PdTeI6 (space group C2/m, no. 12) by r2SCAN+rVV10 → mean Pd Bader volume 20.2 Å³, mean Te Bader volume 23.3 Å³, mean I Bader volume 45.3 Å³
Pt2MnGa (space group P4/mmm, no. 123) by r²SCAN → mean Pt Bader volume 18.8 Å³, mean Mn Bader volume 9.9 Å³, mean Ga Bader volume 11.2 Å³
BaIr2BP (space group I4mm, no. 107) by r²SCAN → mean Ba Bader volume 25.5 Å³, mean Ir Bader volume 19.2 Å³, mean B Bader volume 11.6 Å³, mean P Bader volume 18.2 Å³
Nb4GaC2 (space group Cmcm, no. 63) by r²SCAN → mean Nb Bader volume 13.8 Å³, mean Ga Bader volume 18.5 Å³, mean C Bader volume 11.9 Å³
SrPd6Bi4 (space group P-6m2, no. 187) by r²SCAN → mean Sr Bader volume 19.8 Å³, mean Pd Bader volume 20.3 Å³, mean Bi Bader volume 24.2 Å³
Cr2N (space group I41/amd, no. 141) by r²SCAN → mean Cr Bader volume 12.1 Å³, mean N Bader volume 9.9 Å³
YbAgS2 (space group I41/amd, no. 141) by r²SCAN → mean Ag Bader volume 19.0 Å³, mean Yb Bader volume 14.4 Å³, mean S Bader volume 25.4 Å³
Ag4InP10 (space group R3m, no. 160) by r²SCAN → mean Ag Bader volume 20.9 Å³, mean In Bader volume 20.4 Å³, mean P Bader volume 19.9 Å³
Rb2NaInCl6 (space group P21/c) by r2SCAN+rVV10 → mean Rb Bader volume 28.3 Å³, mean Na Bader volume 8.7 Å³, mean In Bader volume 13.3 Å³, mean Cl Bader volume 32.7 Å³
Pd2SI2 (space group I41/amd, no. 141) by r2SCAN+rVV10 → mean Pd Bader volume 21.6 Å³, mean S Bader volume 18.2 Å³, mean I Bader volume 43.9 Å³
Ce2I3Br2 (space group C2/m) by r2SCAN+U → mean Ce Bader volume 23.2 Å³, mean I Bader volume 47.2 Å³, mean Br Bader volume 36.7 Å³
Ho2Rh3Sn5 (space group Cmc21, no. 36) by r²SCAN → mean Ho Bader volume 16.7 Å³, mean Rh Bader volume 21.8 Å³, mean Sn Bader volume 21.9 Å³